DFT results

With r2SCAN, we obtain for AgHf4S8 in F-43m an enthalpy of formation of -1.6 eV per atom.
Calculations on Nb2PtAl in P4/mmm with r2SCAN yield a DOS at the Fermi level (SOC included) of 0.66 per eV per atom and a cohesive energy with SOC of 5.94 eV per atom.
Calculations on D022 VAl3 in I4/mmm with PBEsol yield a density of states N(E) averaged over approximately E_F ± 0.2 eV of 0.252 states/eV per atom and an average Fermi velocity of 2.004 10⁵ m/s.
Calculations on CoAl2O4 in Fd-3m with r2SCAN+U yield an ε at σ_max in tension of 24 % and a theoretical tensile strength σ_max in the cubic [001] direction of 26.6 GPa.
With r2SCAN+rVV10, we obtain for R-3m CuGaO2(01-12) on Fm-3m PbSe(100) a work of separation W_sep of 0.70 J m-2, a shortest interfacial contact distance of 2.69 Å and an interface dipole (ID) of 0.57 eV.
With r2SCAN+U, we obtain for Fe4OF7 in P2_1 a Bader volume averaged over Fe sites of 9.3 Å3, a Bader volume averaged over O sites of 14.3 Å3 and a Bader volume averaged over F sites of 13.1 Å3.
Calculations on a (100)-oriented surface of SbO(SO4) in P-1 (O-terminated, with S, O, 2 O and O beneath, from the bulk band edges) with r2SCAN yield a CBM depth below vacuum of 6.0 eV.
Calculations on TaW7 in P4/mmm (-1% biaxial strain in the (100) plane) with EAM (force field) yield an E(ε) − E(0) of 5.513 meV atom⁻¹ and a mean biaxial stress (tension positive) of -5.607 GPa.
With r2SCAN, we obtain for Nb9Ni4Ge in I4/mcm a bulk modulus B_0 of 198 GPa.
With r2SCAN+rVV10, we obtain for Sn3Se2S2 in C2/m a B/G of 2.58, a v_l of 2.66 km/s, a transverse elastic wave velocity v_t of 1.34 km/s, a Debye sound velocity v_D of 1.50 km/s, a Debye temperature of 148 K and a minimum lattice thermal conductivity of 0.32 W/mK.
Calculations on Li2TiV3O8 in R-3m with r2SCAN+U yield a lithium electric field gradient (V_zz) of -0.02 ×10²¹ V/m², a titanium electric field gradient (V_zz) of -1.30 ×10²¹ V/m², a Ti quadrupolar asymmetry parameter η_Q of 0.00, an unsigned quadrupole coupling constant (QCC) of Ti of 7.74 MHz, a highest-frequency Ti NQR line of 1.66 MHz and a vanadium electric field gradient (V_zz) of -7.37 ×10²¹ V/m².
Calculations on Sr2LaGa11O20 in Cm with r2SCAN yield an elastic constant C11 of 149 GPa, an elastic constant C12 of 70.5 GPa, an elastic constant C13 of 78.8 GPa, an elastic constant C22 of 211 GPa, an elastic constant C23 of 98.2 GPa and an elastic constant C33 of 226 GPa.
Calculations on free carriers (electrons) in ordered Cd0.75Zn0.25O in Pmn2_1 with HSE06 with spin–orbit coupling yield a thermopower S with 1e+18 carriers/cm³ at 300 K of -275 uV/K, a thermopower S with 1e+19 carriers/cm³ at 300 K of -109 uV/K and a thermopower S with 1e+20 carriers/cm³ at 300 K of -30 uV/K.
With r2SCAN+D3(BJ)-ATM, we obtain for barium aluminum tantalate in Fm-3m (at 2 GPa) a lowest zone-centre optic mode frequency (negative when imaginary) of 144.7 cm⁻¹, an average high-frequency dielectric constant of 4.323, an orientationally averaged refractive index in the long-wavelength limit of 2.079 and a birefringence Δn (n_e − n_o) of 0.000.
Calculations on Ga2Al2B3As7 in R3m (at 15 GPa) with MACE-MPA-0 (machine-learned potential) yield a mean atomic volume of 17 Å³/atom.
Calculations on C20H22AuF6N2O6Sb in P-1 with r2SCAN+rVV10 yield an electron density-of-states effective mass of 4.2 m_0, a N_c at 300 K of 2.2e+20 cm⁻³, a spacing of the two lowest CBs of 0.36 eV, a valence-band hole effective mass of 4.5 m_0, a hole density-of-states effective mass of 7.2 m_0 and a N_V (300 K) of 4.8e+20 cm⁻³.
Calculations on Y2Ir12P7 in P-3 with r2SCAN yield a theoretical electronic band gap E_g with SOC included of 0.00 eV.
With r2SCAN+rVV10 with HSE06 band edges, we obtain for substitutional Si on the Al site in K3AlAs2 in P-1 (2i site at (0.17, 0.11, 0.51)) a trap level E_t − E_v (0/1+) of 1.12 eV and a trap depth E_c − E_t (0/1+) of 0.03 eV.
Calculations on CuAu4 in I4/mmm with r2SCAN yield a product of resistivity and electron mean free path along the least favourable axis of 9.28 ×10⁻¹⁶ Ω m².
Calculations on MgGaVO4 in Imma with r2SCAN+U yield a mean atomic volume of 10 Å³/atom.
With r2SCAN+rVV10, we obtain for P6/mmm MgB2(10-11) on Fm-3m PbS(100) a shortest interfacial contact distance of 1.94 Å.
With r2SCAN+rVV10, we obtain for CsLiTiAs2 in I-4m2 a mean atomic volume of 27 Å³/atom.
With r2SCAN+SOC, we obtain for ZrAu5P in P4/mmm a density of states N(E) averaged over approximately E_F ± 0.2 eV of 0.540 states/eV per atom.
With r2SCAN, we obtain for CaAu4In in Cmcm a width of the hyperbolic region of 0.00 eV and an average imaginary part of the interband relative permittivity (800–2500 nm) of 43.